Computed values

According to r2SCAN, N<sub>3</sub>TaZn<sub>2</sub> in Cmc2<sub>1</sub> has a strongest IR peak position of 699 cm⁻¹, a band strength A of the most intense IR absorption of 1501 km/mol, a total IR intensity of 6298 km/mol and a max. polar LO freq. of 847 cm⁻¹.
At the r2SCAN level, Co<sub>2</sub>Rh in C2/m shows a resistivity–mean free path product along the worst axis of 12.0 ×10⁻¹⁶ Ω m² and a transport spin polarization P<sub>t</sub> of 46 %.
At the r2SCAN level, AgNbPt<sub>6</sub> in P4/mmm shows a lightness in the CIE L*a*b* color space of 86, an a* value of 0.00, a CIE b* of 0.00 and a CIE 1976 a,b chroma of 1.
According to r2SCAN+U, HoNiO3 in Pnma (remark: 4f moments left out) has a logarithmic volume derivative of the magnetic moment of 1.16 and a bulk modulus B of 192 GPa.